Computed values

According to PBEsol, BaYFe₂O₅ in P4/mmm has a unit cell volume (9 atoms) of 107.7 Å³.

According to r2SCAN, SmZnSi in P63/mmc has a unit cell volume (Z = 2) of 122.9 Å³.

According to LDA, GeSi₇ in R3m has a unit cell volume (hexagonal axes) of 481.7 Å³ and a number of atoms in the cell of 24.

According to r²SCAN+rVV10, beta′-Mg₉Si₅ has a unit cell volume of 539.8 Å³, a number of atoms in the cell of 28 and a volume per atom of 19.28 Å³.

At the r2SCAN level, Ti₃(CN₂)N₃ in Pmmm shows a unit cell volume of 103.8 Å³ and a number of atoms in the cell of 9.

According to r2SCAN, YNi₂IrPt₂ in Cmmm has a unit cell volume (12 atoms) of 192.0 Å³ and a volume per atom of 16.00 Å³.

At the PBEsol level, K₂PbSTe in P2₁/m shows a unit cell volume of 379.8 Å³ and a number of formula units Z of 2.

At the revPBE level, NaLiS₂ in P3m1 shows a unit cell volume of 167.9 Å³ and a number of atoms in the cell of 8.

At the r2SCAN level, Mo₄CrSi₃ in I4/mcm shows a unit cell volume of 438.0 Å³ and a number of atoms in the cell of 32.

According to PBE, Ca₅Pt₉B₂ in R3̄m has a unit cell volume (hexagonal axes) of 853.9 Å³, a number of formula units Z of 3 and a volume per atom of 17.79 Å³.

At the LAK level, ScCoCuSn in F-43m shows a unit cell volume (16 atoms) of 256.1 Å³.

At the PBEsol level, Nb₂V₃Al in R3̄m shows a unit cell volume (hexagonal axes) of 268.6 Å³ and a number of atoms in the cell of 18.

At the PBEsol level, Hf₂Sn in Fmmm (remark: doubtful: it relaxed to a cell whose proportions differ from the given one's by over 8%) shows a unit cell volume of 253.9 Å³, a number of atoms in the cell of 12 and a volume per atom of 21.16 Å³.

At the SevenNet-0 (machine-learned potential) level, SrCo₂Pb₂ in I4/mmm (remark: doubtful: it relaxed to a cell whose proportions differ from the given one's by over 8%) shows a unit cell volume (10 atoms) of 227.8 Å³.

At the PBE+D3(BJ) level, Bi₂SeSCl₂ in Pmc2₁ shows a unit cell volume (Z = 2) of 318.6 Å³ and a volume per atom of 26.55 Å³.

At the HSE06 level, calcium iridate in P6₃22 shows a unit cell volume of 135.0 Å³, a number of atoms in the cell of 10 and a volume per atom of 13.50 Å³.